First-principles data

Formula, Space group, Functional, Result
Sr₃Al₄O₉ (strontium aluminum oxide), P1̄, r2SCAN, effective hole mass along a direction 29 degrees from the crystallographic b axis 8.3 m_e; hole effective mass at 35 degrees from the direction perpendicular to the bc plane 11 m_e; effective hole mass along a direction tilted 39° from the c axis 13 m_e
RaLa₂PdO₅ (radium lanthanum palladium oxide), P4/mbm, r2SCAN, effective mass of holes in the a–b plane 7.2 m_e; hole effective mass along the c axis 1.7 m_e
BeSe (beryllium selenide), P4₂/mnm, r2SCAN, effective mass of holes in the a–b plane 0.51 m_e; hole effective mass along the c axis 1.3 m_e
K₂AgCl₂F₂, Cmce, r2SCAN, hole effective mass along b 1.3 m_e; hole effective mass along the c axis 1.4 m_e
YSb₃Se₆, P2₁/m, r²SCAN+rVV10, hole mass 4° off [101] 0.85 m_e; hole effective mass along b 0.88 m_e; hole mass 3° off [101̄] 2.4 m_e
CsTl₄Br₅ (cesium thallium bromide), Immm, r²SCAN+rVV10, hole effective mass along b 0.54 m_e; effective hole mass parallel to a 0.68 m_e; hole effective mass along the c axis 4.8 m_e
BaGaSb (barium gallium antimonide), P3m1, r²SCAN+rVV10, effective mass of holes in the a–b plane 0.24 m_e; hole effective mass along the c axis 0.62 m_e
K₃GdNb₂O₈ (potassium gadolinium niobium oxide), P3̄m1, r2SCAN, effective mass of holes in the a–b plane 4.6 m_e; hole effective mass along the c axis 6.9 m_e
Ba₂Zn₂P₂O, C2/m, r2SCAN, effective mass of holes at 19° to the ab-plane normal 0.62 m_e; hole effective mass along b 0.75 m_e; effective hole mass along a direction 19° from the a axis 1.4 m_e
MgZrPd₂Sb₂ (magnesium zirconium palladium antimonide), I4̄2d, r2SCAN, effective mass of holes in the a–b plane 0.38 m_e; hole effective mass along the c axis 0.29 m_e
SrCuTeF, P4/nmm, r2SCAN, effective mass of holes in the a–b plane 0.50 m_e
Tl₂WCl₆ (thallium tungsten chloride), I4/mmm, r²SCAN+U+rVV10, effective mass of holes in the a–b plane 1.8 m_e; hole effective mass along the c axis 14 m_e
SrMgCr(PO₄)₂, P1̄, r²SCAN+U, effective hole mass parallel to a 3.7 m_e
Mg₃P₂ (magnesium phosphide), R3̄c, r2SCAN, effective mass of holes in the a–b plane 2.3 m_e; hole effective mass along the c axis 0.22 m_e
Gd₂OS₂, P2₁/c, r2SCAN, effective hole mass along a direction tilted 10° from the c axis 0.50 m_e; hole effective mass along b 3.2 m_e; hole effective mass at 10 degrees from the direction perpendicular to the bc plane 3.5 m_e
Fe₁₁O₁₂ (iron oxide), P1̄, r²SCAN+U, effective mass of holes at 11° to the ab-plane normal 22 m_e
Tl₂Ca₃F₈ (thallium calcium fluoride), C2/m, r²SCAN+rVV10, hole effective mass along b 3.3 m_e; hole effective mass at 5 degrees from the direction perpendicular to the bc plane 3.6 m_e; effective hole mass along a direction tilted 5° from the c axis 4.2 m_e
Al2Se3, P3m1, r²SCAN+rVV10, effective mass of holes in the a–b plane 0.60 m_e; hole effective mass along the c axis 30 m_e
MnWO3, R-3, r²SCAN+U, effective mass of holes in the a–b plane 2.3 m_e; hole effective mass along the c axis 7.7 m_e
C₅H₁₁MnNO₆, Cc, r²SCAN+U+rVV10, hole effective mass along b 14 m_e; hole effective mass along the c axis 41 m_e
Ca₂MnPuO₆ (calcium manganese plutonium oxide), R3̄, r²SCAN+U, effective mass of holes in the a–b plane 1.1 m_e; hole effective mass along the c axis 1.8 m_e
Sr₂ThF₈ (strontium thorium fluoride), I4/mmm, r2SCAN, effective mass of holes in the a–b plane 7.9 m_e; hole effective mass along the c axis 4.6 m_e
ordered Sr₀.₅Ca₀.₅SnBr₄, P2/m, r²SCAN+rVV10, effective mass of holes at 16° to the ab-plane normal 0.66 m_e; effective hole mass along a direction 16° from the a axis 2.2 m_e; hole effective mass along b 5.1 m_e
FrLuHgS₃ (francium lutetium mercury sulfide), Cmcm, r²SCAN+rVV10, effective hole mass parallel to a 0.41 m_e; hole effective mass along the c axis 1.4 m_e; hole effective mass along b 17 m_e
CuScCl₄ (copper scandium chloride), C2/c, r²SCAN+rVV10, effective hole mass along a direction 11° from the a axis 2.8 m_e; effective mass of holes at 11° to the ab-plane normal 4.3 m_e; hole effective mass along b 16 m_e
PaTeI₂, Cm, r²SCAN+rVV10, hole effective mass along b 0.70 m_e; effective hole mass parallel to a 2.3 m_e
LiNdTiO4, P4/nmm, r2SCAN, effective mass of holes in the a–b plane 2.8 m_e; hole effective mass along the c axis 23 m_e
double perovskite Ca₂FeOsO₆, P2₁/c, r²SCAN+U, hole effective mass along b 2.7 m_e; hole mass 21° off [101] 2.8 m_e; hole mass 15° off [101̄] 3.7 m_e
Li₂PaUN₄ (lithium protactinium uranium nitride), I4̄m2, r2SCAN, effective mass of holes in the a–b plane 0.97 m_e
C₁₂H₁₃N₃O, P1̄, r²SCAN+rVV10, effective hole mass along a direction tilted 2° from the c axis 4.1 m_e; hole mass 20° off [111] 13 m_e
RbYbO₂ (rubidium ytterbium oxide), R3̄m, r2SCAN, effective mass of holes in the a–b plane 1.8 m_e; hole effective mass along the c axis 46 m_e
C₁₇H₁₆Cl₂N₂, P1̄, r²SCAN+rVV10, hole mass 3° off [110] 0.90 m_e; hole mass 22° off [11̄0] 10 m_e; effective mass of holes at 15° to the ab-plane normal 39 m_e